Q: What does the bands' velocities (r2SCAN, with PBEsol's spin-orbit correction) give for NiIrP [#62] (spin-orbit: if heavy)?
A: The ħω_p (r²SCAN) is 2.66 eV.

Q: What does DFT (r2SCAN) give for marcasite-type CuSe₂?
A: The ħω_p (r²SCAN) is 4.71 eV, the r2SCAN resistivity of a square wire of width 8 nm at 300 K is 34.3 μΩ cm, the phonon-limited resistivity at 77 K from the Ziman formula (r2SCAN) is 5.09 μΩ cm, the Drude mean free time of electrons at 300 K from the r2SCAN functional is 8.5 fs, the r2SCAN phonon-limited TCR at 300 K is 0.349 % per K and the ρ_max/ρ_min over crystal directions in r2SCAN is 1.34.
Experimentally, CuSe2 (phase not stated) has a plasma energy of 5.4 eV (approximate, free-carrier part with interband transitions removed, reflectivity Drude-oscillator fit).

Q: What does DFT (r2SCAN) give for Sc₆TeSe₂ [#14]?
A: The ħω_p (r²SCAN) is 1.58 eV, the r2SCAN resistivity of a square wire of width 8 nm at 300 K is 196.8 μΩ cm, the phonon-limited resistivity at 77 K from the Ziman formula (r2SCAN) is 34.30 μΩ cm, the electron mean free time in the Drude model at 300 K is 9.9 fs, the r2SCAN phonon-limited TCR at 300 K is 0.357 % per K and the ρ_max/ρ_min over crystal directions in r2SCAN is 2.09.

Q: What does the bands' velocities (r2SCAN, with PBEsol's spin-orbit correction) give for Hf3GaC2 [P63/mmc]?
A: The ħω_p (r²SCAN) is 3.81 eV.